Q: What does GGA-PBEsol give for intermetallic Ti2HfIn in Cmmm, No. 65?
A: The unit cell volume (Z = 2) is 150.9 Å³.